Computed values

compound, space group, system, method, minimum optical phonon frequency ω_min at the Γ point (imaginary modes negative) [cm^-1]
AgAlS₂, R-3m, -3.6% uniaxial strain parallel to [1-100], GGA-PBEsol, 63.08